Computed values

r²SCAN gives LaPd4CuZn2 [R-3m] an ε2 at 0.5 eV excluding the intraband (Drude) term of 91, an ε2 at 0.75 eV excluding the intraband (Drude) term of 72, an ε2 at 1 eV excluding the intraband (Drude) term of 42, an ε2 at 1.25 eV excluding the intraband (Drude) term of 24, an ε2 at 1.5 eV excluding the intraband (Drude) term of 23 and an ε2 at 2 eV excluding the intraband (Drude) term of 14.
r²SCAN predicts that CaAgF4 [I41/a] has an average on-site plus induced spin moment μs per Ag of 1 μ_B.
r2SCAN+rVV10 predicts that CeRbSiS₄ [P2₁, #4] has an average volume per atom of 26 Å^3/atom.
r2SCAN+rVV10 gives LiTl2Br3 [Pnma] an energy above hull (E_hull) of 17 meV atom⁻¹, an energy of cohesion of 2.99 eV per atom, a ρ_calc of 5.95 g/cm^3 and a spin-orbit-corrected formation energy per atom of -1.139 eV per atom.